CsClO4 (P4/nbm)
functional: DFT (r2SCAN)
cell volume V: 234.7 Å³
number of atoms in the cell: 12
volume per atom: 19.56 Å³

SrCd2P2 (P-3m1)
functional: r²SCANh
cell volume V: 119.6 Å³
number of atoms in the cell: 5

SrPbF6 (R-3m)
functional: PET-MAD-S 1.6+D3(BJ) (machine-learned potential)
cell volume V (hexagonal axes): 346.0 Å³
number of formula units Z: 3
volume per atom: 14.42 Å³

4H-zinc sulphide
functional: PET-MAD-S 1.6 (machine-learned potential)
cell volume V: 156.8 Å³
number of formula units Z: 4

γ-TiCu (P4/nmm)
functional: PET-OMat-S (machine-learned potential)
cell volume V (4 atoms): 57.37 Å³

BaZr3O6 (P4/mmm)
functional: DFT (PBE)
cell volume V: 144.4 Å³
number of formula units Z: 1
volume per atom: 14.44 Å³

PbSi5C3Ge3 (P3m1, No. 156)
functional: DFT (PBEsol)
cell volume V (Z = 1): 187.8 Å³
volume per atom: 15.65 Å³

Ga2ZnAgLa (I-4m2, No. 119)
functional: OFR2
cell volume V: 197.0 Å³
number of atoms in the cell: 10

Zn2Au4YLa5 (I4mm, No. 107)
functional: DFT (PBEsol)
cell volume V (Z = 2): 598.4 Å³

LuYIr6C4 (P6/mmm)
functional: DFT (PBE)
cell volume V (12 atoms): 156.9 Å³

Ti2TaAlC2 (P63mc)
functional: r²SCAN+SOC
cell volume V (12 atoms): 153.5 Å³

HfPbSiO5 (C2/c, No. 15)
functional: DFT (PBEsol)
cell volume V (Z = 4): 432.4 Å³
volume per atom: 13.51 Å³

K2Cd3SnP4 (Cm)
functional: r²SCAN+rVV10
cell volume V: 510.4 Å³
number of formula units Z: 2

Ag2SeS (P-4m2, No. 115)
functional: r²SCAN+rVV10
cell volume V: 94.08 Å³
number of formula units Z: 1

In2KF7 (Immm, No. 71)
functional: DFT (r2SCAN)
cell volume V: 588.4 Å³
number of formula units Z: 4
volume per atom: 14.71 Å³

HgZnCdSSe2 (P1)
functional: hybrid DFT (HSE06)
cell volume V (6 atoms): 155.2 Å³

IrTiO4 (Cmmm, No. 65)
functional: DFT (PBEsol)
cell volume V: 126.5 Å³
number of formula units Z: 2
volume per atom: 10.54 Å³

InScO3 (R32, No. 155)
functional: DFT (LDA)
cell volume V (hexagonal axes, Z = 6): 358.2 Å³

VNi2Pd6 (C2/m)
functional: DFT (r2SCAN)
cell volume V: 249.1 Å³
number of formula units Z: 2

Lu2PBi (R-3m, No. 166)
functional: DFT (PBEsol)
cell volume V (hexagonal axes, Z = 3): 289.2 Å³

CoZr2 (I4/mcm, No. 140)
functional: DFT (r2SCAN)
cell volume V: 220.7 Å³
number of atoms in the cell: 12

Ga8In3Ba3 (Immm, No. 71)
functional: DFT (r2SCAN)
cell volume V (Z = 2): 695.2 Å³

SnSi2 (Imm2, No. 44)
functional: PET-MAD-S 1.6 (machine-learned potential)
cell volume V: 296.0 Å³
number of formula units Z: 4

V2ZrLi3S6 (C2/m, No. 12)
functional: DFT (r2SCAN)
cell volume V (Z = 2): 402.5 Å³